According to r²SCAN, ordered Ta₀.₅Nb₂.₅Sn (space group P4₂/mcm) has a unit-cell volume (16 atoms) of 298.1 Å³.
According to r²SCAN+SOC, HfCl₄ (space group I4₁/amd) has a unit-cell volume (Z = 4) of 451.8 Å³.
At the PBEsol level, Ir6Zn3AlGa2 (space group Immm) shows a unit-cell volume (24 atoms) of 322.7 Å³.
At the optB88-vdW level, Zn₂SnSSe₂ (space group Imm2) shows a unit-cell volume (12 atoms) of 255.7 Å³.
According to r²SCAN0, Fe2P (space group P-62m) has a unit-cell volume of 117.6 Å³ and a number of atoms in the cell of 9.
According to HSE06, AuPbSb (space group F4̄3m) has a unit-cell volume of 328.2 Å³ and a number of formula units Z of 4.
According to r²SCAN, HfWSi (space group P3m1) has a unit-cell volume (Z = 1) of 53.31 Å³ and a volume per atom of 17.77 Å³.
At the r²SCAN level, Fe₆CN (space group R3̄) shows a unit-cell volume (hexagonal axes, 24 atoms) of 245.0 Å³.
At the r²SCAN level, Pd2O3F2 (space group C2/m) shows a unit-cell volume of 314.4 Å³ and a number of atoms in the cell of 28.
According to PBE, TmMo₂Ni₁₀ (space group Immm) has a unit-cell volume of 327.3 Å³ and a number of formula units Z of 2.
According to r²SCAN+U, Cu₃AsO₃ (space group I4̄3d) has a unit-cell volume (112 atoms) of 1623 Å³ and a volume per atom of 14.49 Å³.
According to Stillinger-Weber (force field), Zn₅SSe₄ (space group I4̄) has a unit-cell volume of 444.3 Å³ and a number of formula units Z of 2.
According to PBEsol, MoNb₂N₃ (space group P4/mmm) has a unit-cell volume of 123.7 Å³ and a number of atoms in the cell of 12.
At the r²SCAN level, Lu2OsB6 (space group Pbam) shows a unit-cell volume (Z = 4) of 366.1 Å³.
At the r²SCAN level, Hf₃CrC₃ (space group Cm) shows a unit-cell volume (Z = 2) of 187.3 Å³.
According to r²SCAN, Ag₂Au₄Sn₃ (space group C2/m) has a unit-cell volume (Z = 2) of 400.9 Å³.